We ran r2SCAN meta-GGA on CrF6Tl2 (P-3m1, #164) (remark: other calculations of this phase find no net moment) and found that its total spin moment per formula unit is 2.00 μB. We ran r²SCAN+rVV10 on CaN4Ti3 (Pm-3m, #221) and found that its total spin moment is 0.00 μB per formula unit.